{"formula": "arsenopyrite-type FeAsTe", "xc": "r²SCAN", "rms deviation of iron atoms from their equilibrium positions along one axis at 0 K [pm]": 3.6, "rms deviation of iron atoms from their equilibrium positions along one axis at 300 K [pm]": 5.6, "rms deviation of arsenic atoms from their equilibrium positions along one axis at 0 K [pm]": 3.6, "rms deviation of arsenic atoms from their equilibrium positions along one axis at 300 K [pm]": 6.2, "rms deviation of tellurium atoms from their equilibrium positions along one axis at 0 K [pm]": 3.1, "rms deviation of tellurium atoms from their equilibrium positions along one axis at 300 K [pm]": 6.0}
{"formula": "Zn3MgO4", "sg": "#8", "xc": "r²SCAN", "rms deviation of oxygen atoms from their equilibrium positions along one axis at 0 K [pm]": 5.4, "rms deviation of oxygen atoms from their equilibrium positions along one axis at 300 K [pm]": 8.1, "rms deviation of magnesium atoms from their equilibrium positions along one axis at 0 K [pm]": 5.0, "rms deviation of magnesium atoms from their equilibrium positions along one axis at 300 K [pm]": 8.0, "rms deviation of zinc atoms from their equilibrium positions along one axis at 0 K [pm]": 4.2, "rms deviation of zinc atoms from their equilibrium positions along one axis at 300 K [pm]": 8.4}